First-principles data

crystal & space group & theory & result \\
\hline
monoclinic Zr2Rh3Al9 & C2/c, no. 15 & r²SCAN & EFG V_zz (Zr) -2.42 ×10²¹ V/m²; EFG asymmetry parameter η at the Zr site 0.29; magnitude of the Zr quadrupole coupling constant 10.3 MHz; highest-frequency Zr NQR line 3.04 MHz \\
monoclinic Sr3Ga2As4 & C2/c, no. 15 & r²SCAN+rVV10 & EFG V_zz (Ga) 1.57 ×10²¹ V/m²; EFG asymmetry parameter η at the Ga site 0.84; magnitude of the Ga quadrupole coupling constant 6.51 MHz; highest-frequency Ga NQR line 3.62 MHz \\
monoclinic SrCuSbTe3 & P2_1/m, no. 11 & r²SCAN+rVV10 & EFG V_zz (Sr) 1.91 ×10²¹ V/m²; EFG asymmetry parameter η at the Sr site 0.76; magnitude of the Sr quadrupole coupling constant 14.1 MHz; highest-frequency Sr NQR line 2.23 MHz; EFG V_zz (Cu) 2.51 ×10²¹ V/m²; EFG asymmetry parameter η at the Cu site 0.21 \\
NH4SnBr3 & P21 & r²SCAN+rVV10 & EFG V_zz (N) -0.20 ×10²¹ V/m²; EFG asymmetry parameter η at the N site 0.62; magnitude of the N quadrupole coupling constant 0.100 MHz; highest-frequency N NQR line 0.090 MHz; EFG V_zz (Sn) -3.92 ×10²¹ V/m²; EFG asymmetry parameter η at the Sn site 0.39 \\
Sc3Pt12Al & P4/mmm & r²SCAN & EFG V_zz (Al) -0.20 ×10²¹ V/m²; EFG asymmetry parameter η at the Al site 0.00; magnitude of the Al quadrupole coupling constant 0.711 MHz; highest-frequency Al NQR line 0.213 MHz \\
orthorhombic HfZrCuGe4 & Cmcm, no. 63 & r²SCAN & EFG V_zz (Hf) -1.93 ×10²¹ V/m²; EFG asymmetry parameter η at the Hf site 0.11; magnitude of the Hf quadrupole coupling constant 157 MHz; highest-frequency Hf NQR line 33.7 MHz; EFG V_zz (Zr) -0.20 ×10²¹ V/m²; EFG asymmetry parameter η at the Zr site 0.76 \\
monoclinic Ba6Pd2TlBr3 & C2/m, no. 12 & r²SCAN+rVV10 & EFG V_zz (Tl) -39.1 ×10²¹ V/m²; EFG asymmetry parameter η at the Tl site 0.79 \\
monoclinic Ga2CrMoO6 & C2/c, no. 15 & r²SCAN+U & EFG V_zz (Ga) -3.49 ×10²¹ V/m²; EFG asymmetry parameter η at the Ga site 0.98; magnitude of the Ga quadrupole coupling constant 14.4 MHz; highest-frequency Ga NQR line 8.27 MHz; EFG V_zz (Cr) 1.98 ×10²¹ V/m²; EFG asymmetry parameter η at the Cr site 0.30 \\